Simulation summary

## barium nickel bismuth oxide (BaNiBiO6) [P312]
r2SCAN results
conventional cell volume (9 atoms): 138.0 Å³

## chromium oxide (Cr3O5) [Cmcm]
r2SCAN+rVV10 results
conventional cell volume: 339.2 Å³
number of atoms in the cell: 32

## w-BN [P6_3mc]
r2SCAN results
conventional cell volume: 23.66 Å³
number of formula units Z: 2
volume per atom: 5.914 Å³

## LaBN2 [R-3c]
r2SCAN results
conventional cell volume (hexagonal axes, Z = 18): 938.9 Å³
volume per atom: 13.04 Å³

## Co5NiCu10 [Amm2]
PBEsol results
conventional cell volume (Z = 2): 352.5 Å³
volume per atom: 11.02 Å³

## CsK2InBr4 [I4/mmm]
PET-OMAD-S (machine-learned potential) results
conventional cell volume: 608.7 Å³
number of atoms in the cell: 16
volume per atom: 38.04 Å³

## indium phosphide (In3P2) [Cmc2_1]
r2SCAN+rVV10 results
conventional cell volume: 1050 Å³
number of formula units Z: 8

## indium aluminum nitride (InAl3N4) [Cm]
LDA results
conventional cell volume: 181.9 Å³
number of formula units Z: 2

## Be2Zn2STe3 [Cm]
AM05 results
conventional cell volume: 368.3 Å³
number of formula units Z: 2
volume per atom: 23.02 Å³

## zirconium cobalt germanide (ZrCoGe) [P4/nmm]
PBEsol results
conventional cell volume (Z = 2): 91.68 Å³
volume per atom: 15.28 Å³

## dysprosium indium molybdenum sulfide (Dy3In14Mo4S32) [R3m]
r2SCAN results
conventional cell volume (hexagonal axes, Z = 3): 3632 Å³

## BaPb3Al2Nb2O12 [I4mm]
PBEsol results
conventional cell volume (40 atoms): 491.0 Å³
volume per atom: 12.27 Å³

## Na3Sr9Rh2 intermetallic [P-3m1]
r2SCAN results
conventional cell volume (Z = 1): 635.3 Å³
volume per atom: 45.38 Å³

## Ti3Co3SiGe2 [P-6]
PBE results
conventional cell volume (9 atoms): 121.7 Å³

## CdZn intermetallic [P-6m2]
r2SCAN results
conventional cell volume: 36.32 Å³
number of formula units Z: 1

## francium lithium gallium fluoride (Fr2LiGaF6) [P-3m1]
r2SCAN results
conventional cell volume (Z = 1): 178.8 Å³
volume per atom: 17.88 Å³

## potassium barium tantalum oxide (K2BaTa2O7) [I4/mmm]
r2SCAN+rVV10 results
conventional cell volume: 349.2 Å³
number of formula units Z: 2

## nickel platinum fluoride (Ni2PtF8) [C2/m]
r2SCAN+rVV10 results
remark: not the ground state
conventional cell volume: 253.0 Å³
number of atoms in the cell: 22

## cesium potassium gold chloride (Cs2K2AuCl3) [P4/mmm]
HSE06 results
conventional cell volume: 323.8 Å³
number of formula units Z: 1

## Nb7NiSi8 [Pm]
r2SCAN results
conventional cell volume (16 atoms): 239.4 Å³

## chromium tantalum vanadium boride (CrTa4VB6) [P2/m]
MACE-MPA-0 (machine-learned potential) results
conventional cell volume: 134.8 Å³
number of atoms in the cell: 12

## TiRuCu2 intermetallic [P4/mmm]
LAK results
conventional cell volume: 54.08 Å³
number of formula units Z: 1
volume per atom: 13.52 Å³

## lithium iridium niobium oxide (LiIrNbO6) [P4_2nm]
r2SCAN results
conventional cell volume: 199.3 Å³
number of atoms in the cell: 18

## SrHfSiO5 [C2/c]
r2SCAN+rVV10 results
conventional cell volume: 423.0 Å³
number of atoms in the cell: 32
volume per atom: 13.22 Å³

## tetragonal LaOCl [P4/nmm]
SCAN results
conventional cell volume: 116.6 Å³
number of atoms in the cell: 6
volume per atom: 19.44 Å³

## PtNi2 intermetallic [P2_1/m]
MACE-MPA-0 (machine-learned potential) results
conventional cell volume: 76.32 Å³
number of formula units Z: 2
volume per atom: 12.72 Å³

## Ge3MoN4 [Pmc2_1]
r2SCAN+rVV10 results
conventional cell volume: 988.0 Å³
number of atoms in the cell: 80

## KVO3·H2O [P1]
r2SCAN+rVV10 results
conventional cell volume: 97.04 Å³
number of formula units Z: 1
volume per atom: 12.13 Å³

## C18H4F4N4S4 [P-1]
HSE06+D3 results
conventional cell volume: 426.3 Å³
number of formula units Z: 1

## calcium mercury titanium oxide (CaHg3Ti4O12) [R3]
r2SCANh results
conventional cell volume (hexagonal axes, 60 atoms): 677.4 Å³
volume per atom: 11.29 Å³

## Ti5Cu4Pt intermetallic [P4/mmm]
r2SCAN results
conventional cell volume (Z = 1): 146.5 Å³
volume per atom: 14.65 Å³

## Au4CoIn2Sn [Pmm2]
PBE results
conventional cell volume (Z = 1): 162.5 Å³